At the r2SCAN level, a (101̄1)-oriented Ag5 Al2 surface (R3̄m, rhombohedral) (5.0-Å-thick slab) (remark: doubtful: the cells may differ in a second way, such as a distortion that only some of them made, so their differences needn't come from the stated change) shows a distance between the film's outermost nuclei of 4.513 Å.